According to DFT-r2SCAN, Ag3Zn7Ga (P3m1) has an energy above the ground-state hull of 99 meV per atom, a cohesive energy of 1.92 eV/atom, a DOS at the Fermi level of 0.26 per eV per atom, an unrenormalised electronic heat capacity coefficient of 6.8 mJ/(mol K²) and a theoretical density of 7.99 g cm⁻³.
At the r2SCAN, harmonic level, manganese nickel germanide (MnNi₃Ge₂) (No. 194) shows a first phonon band gap edge ratio from r2SCAN (upper/lower, 1 when there is no gap) of 1, a phonon zero-point energy computed with the r2SCAN functional of 32.1 meV per atom and a r2SCAN phonon entropy S_ph(298 K) of 193.8 J/(mol K).
At the DFT-r2SCAN level, chromium titanium sulfide (CrTi₂S₄) (No. 12) shows an energy above the ground-state hull of 3 meV per atom, a cohesive energy of 4.97 eV/atom, a DOS at the Fermi level of 0.31 per eV per atom, an unrenormalised electronic heat capacity coefficient of 5.11 mJ/(mol K²) and a theoretical density of 3.85 g cm⁻³.
At the DFT-r2SCAN level, platinum aluminum oxide (PtAlO₄) (No. 109) shows an energy above the ground-state hull of 13 meV per atom, a cohesive energy of 5.12 eV/atom, a DOS at the Fermi level of 0.13 per eV per atom, an unrenormalised electronic heat capacity coefficient of 1.80 mJ/(mol K²), a theoretical density of 8.03 g cm⁻³ and an E_form (SOC) of -1.699 eV/atom.
According to DFT-r2SCAN, ZrNi2B2 (I4/mmm) has an energy above the ground-state hull of 29 meV per atom, a cohesive energy of 6.14 eV/atom, a DOS at the Fermi level of 0.55 per eV per atom, an unrenormalised electronic heat capacity coefficient of 6.45 mJ/(mol K²) and a theoretical density of 7.43 g cm⁻³.
According to DFT-r2SCAN, the Ba-Cu-Ga compound Ba₂Cu₅Ga₄ (No. 69) has an energy above the ground-state hull of 96 meV per atom, a cohesive energy of 3.39 eV/atom, a DOS at the Fermi level of 0.41 per eV per atom, an unrenormalised electronic heat capacity coefficient of 10.7 mJ/(mol K²) and a theoretical density of 6.59 g cm⁻³.
At the DFT-r2SCAN level, YCo2Cu (R3m) shows an energy above the ground-state hull of 82 meV per atom, a cohesive energy of 4.45 eV/atom, a DOS at the Fermi level of 0.49 per eV per atom, an unrenormalised electronic heat capacity coefficient of 4.60 mJ/(mol K²) and a theoretical density of 6.82 g cm⁻³.
According to ab initio molecular dynamics (r2SCAN, at a learned potential's melting point), lanthanum ruthenium germanide (LaRuGe₃) (No. 107) has a latent heat of melting from ab initio MD of 152.0 kJ/mol, a (V_liquid − V_solid)/V_solid at T_m of 8.6 %, an AIMD crystal volume at the calculated melting temperature of 20.98 Å³/atom, an AIMD liquid density at the calculated melting point of 6.67 g cm⁻³, an AIMD mean atomic diffusivity in the liquid at the calculated T_m of 1.3 10⁻⁵ cm²/s and an AIMD density of states at the Fermi level of the liquid at the calculated melting point of 0.58 per eV and atom.